When MoSnS2Se2 (P-6m2) is calculated with DFT-LDA (remark: doubtful: it relaxed to a cell whose proportions differ from the given one's by over 8%), the volume is 20.2 Å³ per atom.
When the trigonal HfSe2(0001)/monoclinic PbTi3O7(001) heterointerface is calculated with r2SCAN+rVV10 with HSE06 band edges, the valence offset (film less substrate) is 0.44 eV and the conduction offset (film less substrate) is -1.85 eV.
We ran r2SCAN+rVV10 on intermetallic MgInBi (#62) and found that its quadrupole coupling size (In) is 121 MHz, its highest NQR line (In) is 20.2 MHz, its field gradient Vzz (Bi) is -15.2 ×10²¹ V/m², its field gradient's asymmetry (Bi) is 0.82, its quadrupole coupling size (Bi) is 155 MHz and its highest NQR line (Bi) is 24.4 MHz.
When a nearest-neighbor P_{C}–Sn_{C} pair in diamond (C) is calculated with DFT (r2SCAN), the binding energy (positive if they attract) (P_C(+1) + Sn_C(0) → P_C–Sn_C(+1)) is -2.62 eV.
When Al4Ni13Sb2Si2O28 (#12) is calculated with r2SCAN+U, the electrons per atom (filled shells, Ni 3d) is 8.2, the band centre from the valence band top (filled shells, Ni 3d) is -2.91 eV, the electrons per atom (filled shells, Al 3p) is 0.7, the band centre from the valence band top (filled shells, Al 3p) is -4.69 eV, the electrons per atom (filled shells, Sb 5s) is 0.7 and the band centre from the valence band top (filled shells, Sb 5s) is -8.52 eV.
When CdTlSF (#166) is calculated with r2SCAN+rVV10, the distance to the next valence band is 0.55 eV.
When p-type transport in Sr6N2Te3 (#139) is calculated with r2SCAN + SOC (remark: The undoped crystal's own electrons and holes change the coefficient by 10 μV/K or more up to 10¹⁸ per cm³ at 900 K, and the second set's often at heavier doping and lower temperature too. Those values hang on the gap, and on giving electrons and holes the same relaxation time. r2SCAN usually makes a gap too narrow. HSE06 gives these bands a gap of 1.59 eV), the Seebeck coefficient at 900 K (doping 1e+18 per cm³) is 403 μV/K, the Seebeck coefficient at 900 K (doping 1e+19 per cm³) is 581 μV/K, the Seebeck coefficient at 900 K (doping 1e+20 per cm³) is 390 μV/K and the Seebeck coefficient at 900 K (doping 1e+21 per cm³) is 202 μV/K.
We ran DFT (PBEsol) on platinum palladium silicide (Pt2Pd3Si4) (#156) and found that its volume is 15.8 Å³ per atom.
We ran DFT (r2SCAN) on monoclinic Lu2O3 and found that its lattice thermal conductivity in its best direction at 300 K by the Boltzmann equation in r2SCAN is 6.06 W/(m K).
When MgRaPH (#156) (-1% biaxial strain in the (0001) plane) is calculated with HSEsol, the calculated band gap is 2.63 eV.
We ran r2SCAN+rVV10 on calcium yttrium telluride (Ca5YTe6) (#12) and found that its shear modulus is 29.2 GPa, its Young's modulus is 72.1 GPa, its Poisson ratio is 0.24, its density is 4.68 g/cm³, its hydrostatic bulk modulus is 45.6 GPa and its universal anisotropy index is 0.93.
When p-type transport in AlAgGeTe4 (#82) is calculated with HSE06 + SOC, the Seebeck coefficient at 900 K (doping 1e+18 per cm³) is 561 μV/K, the Seebeck coefficient at 900 K (doping 1e+19 per cm³) is 415 μV/K, the Seebeck coefficient at 900 K (doping 1e+20 per cm³) is 244 μV/K and the Seebeck coefficient at 900 K (doping 1e+21 per cm³) is 114 μV/K.
When Fe3VP4O16 (#6) is calculated with hybrid DFT (HSE06), the calculated least direct gap is 2.49 eV.
We ran DFT (r2SCAN) on RhPdZn4 (C2/m) and found that its resistivity times mean free path along worst axis is 18.2 ×10⁻¹⁶ Ω m².
We ran r2SCAN + SOC on free carriers (electrons) in barium silicide (Ba2Si) (#62) (remark: The undoped crystal's own electrons and holes change the coefficient by 10 μV/K or more up to 10¹⁸ per cm³ at 300 K, up to 10¹⁹ at 600 K and up to 10²⁰ at 900 K, and the second set's often at heavier doping and lower temperature too. Those values hang on the gap, and on giving electrons and holes the same relaxation time. r2SCAN usually makes a gap too narrow. HSE06 gives these bands a gap of 0.32 eV) and found that its Seebeck coefficient at 600 K (doping 1e+18 per cm³) is -40 μV/K, its Seebeck coefficient at 600 K (doping 1e+19 per cm³) is -159 μV/K, its Seebeck coefficient at 600 K (doping 1e+20 per cm³) is -114 μV/K and its Seebeck coefficient at 600 K (doping 1e+21 per cm³) is -54 μV/K.
When zinc gold gallium telluride (Zn2AuGaTe4) (#121) is calculated with r2SCAN+rVV10, the isochoric specific heat at 298 K is 0.212 J/(g K).